{"compound": "Ge5Si3", "space_group": "P-4m2", "method": "DFT-PBEsol", "B_0 [GPa]": 79}